DFT results

hexagonal AsClHg3S4 (P6_3mc)
functional: r2SCAN+rVV10
conventional cell volume (Z = 2): 433.8 Å³

monoclinic Br3I3K2LiSc (Cm)
functional: DFT (PBEsol)
conventional cell volume: 645.1 Å³
number of formula units Z: 2

orthorhombic AlC2Nb4 (Cmcm)
functional: r2SCAN meta-GGA
conventional cell volume: 393.1 Å³
number of formula units Z: 4
volume per atom: 14.04 Å³

tetragonal BaS5Sr4 (I4/mmm)
functional: r2SCAN meta-GGA
conventional cell volume: 576.0 Å³
number of formula units Z: 2
volume per atom: 28.80 Å³